Compound & Symmetry & Theory & Result \\
\hline
Ti2Pt3Ga & P2/m & r2SCAN meta-GGA & magnetic moment 0.00 μB per formula unit \\
TaFeCaSrO$_6$ & #4 & r2SCAN meta-GGA & magnetic moment per formula unit 0.00 μB \\
PtRhGe$_2$ & #11 & r2SCAN meta-GGA & total magnetic moment 0.00 μB per formula unit \\
NiFe & #221 & DFT (PBE) & total spin moment 3.53 μB/formula unit \\
PbPt & #191 & DFT (PBE) & magnetic moment 0.00 μB per formula unit \\
Ag$_2$IBr & #123 & r2SCAN+rVV10 & net magnetic moment per f.u. 0.00 μB \\
cubic Laves phase Co$_2$Lu & #227 & r2SCAN meta-GGA & net moment 2.18 μB/formula unit \\
InZrRu$_2$ & #225 & r2SCAN meta-GGA & total magnetic moment per formula unit 0.00 μB \\
Li$_6$Sb$_2$As & #189 & r2SCAN meta-GGA & magnetic moment 0.00 μB per formula unit \\
Hg$_7$PtAs$_{16}$ & #2 & r2SCAN+rVV10 & M$_{tot}$ 0.00 μB per formula unit \\
Ca8La8Mn7Fe8NbO48 & P1 & r2SCAN+U & net moment 54.00 μB/formula unit \\
Co$_5$U & #166 & r2SCAN meta-GGA & net magnetic moment 4.91 μB per formula unit \\